Calculated properties

Al2Ir3Ti (P-3m1) was studied in r²SCAN, where its mass density equals 13.37 g/cc, its energy relative to the most stable decomposition products equals 61 meV per atom, its cohesion energy equals 6.54 eV/atom and its DOS(EF) equals 0.35 per eV per atom.

Within r²SCAN, Co4Pt3Fe4Mn (Pmmm) is found to have a mass density of 11.82 g/cc, a mean nearest-neighbour (NN) spacing of 2.550 Å, a cell parameter a of 3.543 Å, a unit cell dimension b of 3.864 Å, a cell length c of 11.28 Å and an average distance from the Co site to its 12 nearest neighbors of 2.625 Å.